Simulation summary

crystal & symmetry & system & theory & remark & result \\
\hline
monoclinic AuNpO$_{8}$Te$_{2}$ & C2/m, no. 12 & - & r2SCAN+rVV10 & - & m$_{h}$* (9° from c*) 3.8 m₀; hole effective mass along [010] 7.7 m₀; m$_{h}$ at 9° to [100] 13 m₀ \\
tetragonal Ag$_{2}$Te & P42$_{1}$2, no. 90 & - & r2SCAN+rVV10 & - & percentage of solar radiation absorbed by an opaque slab 61 %; luminous transmittance T$_{lum}$ for a 10 nm thin film 34 %; width of the energy range where the principal components of Re ε differ in sign 0.00 eV; ⟨ε$_{2}$^inter⟩ (800–2500 nm) 4.0 \\
monoclinic NbMnLaCaO$_{6}$ & Pc, no. 7 & - & r2SCAN+U & - & elastic stiffness C44 83.9 GPa; elastic stiffness C55 70.5 GPa; elastic stiffness C66 56.1 GPa; elastic stiffness C15 2.1 GPa; elastic stiffness C25 -5.6 GPa; elastic stiffness C35 6.0 GPa \\
monoclinic Ni$_{5}$Ir & C2/m, no. 12 & - & PBEsol+DMFT & - & maximum long-time d-shell magnetic moment in the paramagnetic phase 0.257 Bohr magnetons; highest instantaneous on-site magnetic moment of the d electrons 1.057 Bohr magnetons; mass enhancement m*/m 1.679 \\
Cu2ZnIn2Se3S2 & Cm & - & r²SCAN & - & volume 22.8 Å³/atom \\
orthorhombic In$_{2}$S$_{3}$(100) slab & Imm2, no. 44 & film thickness 11.8 Å & PBEsol+D3(BJ) & doubtful: it includes the strain energy of another functional's geometry & specific surface energy 0.59 J/m2 \\
hexagonal CuRhBa$_{2}$ & P6$_{3}$/mmc, no. 194 & - & linear response in r2SCAN & - & total EPC strength 0.09 \\
rhombohedral CaGeTe$_{2}$ & R$\bar{3}$m, no. 166 & - & HSE06 & - & static dielectric constant ε$_{0}$ 80.2 \\
hexagonal VMoP & P$\bar{6}$2m, no. 189 & - & HSE06 & - & theoretical energy band gap 0.00 eV \\
tetragonal Rh$_{4}$TiZrHf$_{6}$ & I4mm, no. 107 & - & PBEsol & - & formation enthalpy -0.59 eV per atom \\
D022 VPd3 & I4/mmm & (100) surface, 7.6 Å film & PBEsol+DMFT & not the ground state & maximum long-time d-shell magnetic moment in the paramagnetic phase 1.956 Bohr magnetons; highest instantaneous on-site magnetic moment of the d electrons 2.541 Bohr magnetons; mass enhancement m*/m 2.445 \\
orthorhombic NiNbTa & Fmmm, no. 69 & - & r2SCAN+rVV10 & - & volume 15.4 Å³/atom \\
monoclinic MoGaSr$_{2}$O$_{6}$ & P2$_{1}$/c, no. 14 & - & r2SCAN+U & - & energy above hull (E$_{hull}$) 15 meV atom⁻¹; ρ 5.99 g/cm3 \\
orthorhombic PbCdK$_{2}$ & Cmcm, no. 63 & p-type transport & r2SCAN with spin–orbit coupling & The undoped crystal's own electrons and holes change the coefficient by 10 μV/K or more up to 10¹⁸ per cm³ at 300 K, up to 10²⁰ at 600 K and up to 10²⁰ at 900 K, and the second set's often at heavier doping and lower temperature too. Those values, of which some even have their sign reversed, hang on the gap, and on giving electrons and holes the same relaxation time. r2SCAN usually makes a gap too narrow. HSE06 gives these bands a gap of 0.36 eV & Seebeck coefficient S at T = 900 K and doping concentration 1e+18 cm⁻³ -94 uV/K; Seebeck coefficient S at T = 900 K and doping concentration 1e+19 cm⁻³ -82 uV/K; Seebeck coefficient S at T = 900 K and doping concentration 1e+20 cm⁻³ 54 uV/K; Seebeck coefficient S at T = 900 K and doping concentration 1e+21 cm⁻³ 166 uV/K \\
cubic SrTe(100) on orthorhombic Ca$_{3}$VN$_{3}$(100) & - & - & r2SCAN+rVV10 with HSE06 band edges & - & valence band step from Ca$_{3}$VN$_{3}$ to SrTe -0.590 eV; conduction band step from Ca$_{3}$VN$_{3}$ to SrTe -0.299 eV \\
monoclinic LaPb$_{6}$O$_{7}$Cl & C2/m, no. 12 & - & r2SCAN+rVV10 & - & in-plane m$_{e}$* 0.53 m₀; density of states effective mass for electrons 0.68 m₀; effective density of states for electrons at T = 300 K 1.4e+19 per cm³; gap to the next-higher conduction band 0.26 eV; effective mass of a hole (m*$_{h}$) 3.1 m₀; effective mass of holes within the layers 2.3 m₀ \\